Compound  Symmetry  Case  Theory  Remark  Result
MoAl12  Im-3  -  DFT-r2SCAN  -  volume 16.4 Å3/atom
BeNiHfS4  P3m1  -  r2SCAN+rVV10  -  total magnetic moment per atom 0.01 μ_B/atom
PtSn  Pnma  -  DFT-r2SCAN  -  Bader volume averaged over Pt sites 21.6 Å^3; Bader volume averaged over Sn sites 17.5 Å^3
Sr2CaSbN  P4/mmm  -  r2SCAN+rVV10  -  principal EFG component Vzz at the Sr site -18.8 ×10²¹ V/m²; quadrupole asymmetry parameter for strontium 0.04; Sr NQCC (absolute value) 139 MHz; highest Sr NQR frequency 23.1 MHz; principal EFG component Vzz at the Ca site -10.7 ×10²¹ V/m²; quadrupole asymmetry parameter for calcium 0.00
Cu(111)/PtSi(011) junction  -  -  r2SCAN+rVV10  -  work of separation per unit area 2.79 J/m2; shortest film–substrate distance 2.20 Å; work function difference (film minus the substrate) -0.0669 eV
Ti2Ru3P2  R3m  -  DFT (LDA)  doubtful: it includes the strain energy of another functional's geometry  formation energy per atom -0.75 eV per atom
CsCd2Zn2As3  P4mm  -  r2SCAN+rVV10 shifted to the HSE06 gap  -  no(589 nm) 3.94; c-axis refractive index at 589 nm 3.78
LaLuO3  R-3  holes  HSE06+SOC  -  absolute Seebeck coefficient S(T = 600 K) at doping level N = 1e+18 cm⁻³ 776 uV/K; absolute Seebeck coefficient S(T = 600 K) at doping level N = 1e+19 cm⁻³ 577 uV/K; absolute Seebeck coefficient S(T = 600 K) at doping level N = 1e+20 cm⁻³ 380 uV/K; absolute Seebeck coefficient S(T = 600 K) at doping level N = 1e+21 cm⁻³ 185 uV/K
Hf4CuGe4  C2/m  -  DFT-r2SCAN  -  5d-projected local density of states at the Fermi level per eV per hafnium atom 0.60; 3d-projected local density of states at the Fermi level per eV per copper atom 0.15; 4s-projected local density of states at the Fermi level per eV per germanium atom 0.013; 4p-projected local density of states at the Fermi level per eV per germanium atom 0.11
Co3Al4  R3m  point defect Ni(Co) (site 3 of 3), 16.7% Ni-doped  PBEsol+DMFT  -  largest screened d-shell local moment in the paramagnetic phase 0.720 μB; max. d-shell μ_inst 1.557 μB
Li3Mg2ZnAs3  Imm2  -  DFT-r2SCAN  -  formation energy per atom -0.80 eV per atom
Sc3Ni  Immm  -  DFT-r2SCAN  -  intraband plasma frequency 4.06 eV; rms band velocity at the Fermi level 3.44 ×10⁵ m/s; ρλ 11.0 ×10⁻¹⁶ Ω m²; smallest intraband plasma frequency 3.77 eV; Drude plasma energy (maximum over directions) 4.54 eV; electrical resistivity times electron mean free path (ρ·λ) for transport along the best axis 9.64 ×10⁻¹⁶ Ω m²